First-principles data

We ran HSE06 on SnGa4Sb2Te (space group Fmm2) (Fmm2 ordering) (remark: doubtful: it includes the strain energy of another functional's geometry) and found that its energy relative to the I-42m ordering is 15.87 meV atom⁻¹.